{"formula": "LiLaPt2Ge2", "sg": "P-3m1, #164", "xc": "DFT (r2SCAN)", "first-neighbor distance r(Pt–Ge) [Å]": 2.52, "first-neighbor distance r(Li–Pt) [Å]": 2.67, "first-neighbor distance r(La–Ge) [Å]": 3.16}
{"formula": "amorphous Se-Ge (48 at.% Ge, balance Se)", "xc": "r2SCAN+rVV10", "remark": "a learned potential made the glass", "mass density [g/cm3]": 4.746, "Young's modulus [GPa]": 29.444, "mean coordination": 2.957, "mean bond length [Å]": 2.491, "per-atom formation energy [eV/atom]": -0.134}